Calculations on tetragonal erbium rhodium platinum boride (ErRh2PtB) (P4/mmm) with HSE06 hybrid DFT yield a unit-cell volume of 73.33 Å³ and a number of atoms in the cell of 5.

With r2SCAN meta-GGA, we obtain for tetragonal strontium lanthanum silicide (SrLa2Si2) (P4/mbm) a unit cell volume (10 atoms) of 291.5 Å³.